DFT results

crystal  space group  theory  ion-clamped dielectric constant  n  birefringence  reflectivity below the band gap  electronic polarisability [Å³ per formula unit]
Zn$_{3}$HgO$_{4}$  Pmn2$_{1}$  HSE06  4.70  2.17  0.038  0.136  13.8